DFT results

## CsGe (I41/acd)
r2SCAN meta-GGA results
E_hull: 12 meV per atom
cohesive energy of the solid: 2.59 eV per atom
D_calc: 4.37 g/cm3
experimental value: CsGe (cubic, P-43n): density 4.28 g/cm³

## SrPdZn2 (Cmcm)
r2SCAN meta-GGA results
ε_1 at 633 nm: -11
imaginary part of the dielectric function at 633 nm: 11